| Compound | Symmetry | Theory | Result |
|---|---|---|---|
| C13H17N3OS | No. 2 | r²SCAN+rVV10 | unit-cell volume (Z = 2) 625.8 Å³ |
| Zn4MgS2Se3 | No. 160 | PET-OMat-S (machine-learned potential) | unit-cell volume (hexagonal axes) 685.0 Å³; number of formula units Z 3 |
| ZnCoO2 | No. 156 | GGA-PBEsol | unit-cell volume (12 atoms) 137.9 Å³ |
| C15 Pt2La | Fd-3m | PET-OMAD-S (machine-learned potential) | unit-cell volume 470.3 Å³; number of atoms in the cell 24 |
| zirconium silicate | No. 216 | rigid-ion Morse (force field) | unit-cell volume (24 atoms) 585.0 Å³ |
| Mo2TiTa | No. 35 | MACE-MPA-0 (machine-learned potential) | unit-cell volume 132.6 Å³; number of formula units Z 2; volume per atom 16.58 Å³ |
| SrSe2 | No. 15 | vdW-DF3-opt2 | unit-cell volume (Z = 4) 342.5 Å³ |
| In9Co2K | No. 191 | MACE-MPA-0 (machine-learned potential) | unit-cell volume 295.2 Å³; number of formula units Z 1 |
| cadmium germanium nitride | No. 166 | MACE-MPA-0 (machine-learned potential) | unit-cell volume (hexagonal axes, 12 atoms) 200.6 Å³ |
| Sc8As4S3 | No. 12 | GGA-PBEsol | unit-cell volume (30 atoms) 583.5 Å³ |
| lutetium niobate | No. 12 | r²SCAN | unit-cell volume 354.7 Å³; number of formula units Z 4 |
| c-boron nitride | - | r²SCAN | unit-cell volume 47.04 Å³; number of formula units Z 4 |
| ScFeLa2O6 | No. 148 | r²SCAN+U | unit-cell volume (hexagonal axes) 382.5 Å³; number of formula units Z 3 |
| Pb3Ag2Se4 | No. 166 | r²SCAN+rVV10 | unit-cell volume (hexagonal axes, Z = 3) 707.4 Å³ |
| 3R-CuInO2 | - | PET-OMat-S (machine-learned potential) | unit-cell volume (hexagonal axes, Z = 3) 170.9 Å³ |
| Nb3WS7Se | No. 156 | PBE+D3(BJ) | unit-cell volume 224.3 Å³; number of atoms in the cell 12; volume per atom 18.69 Å³ |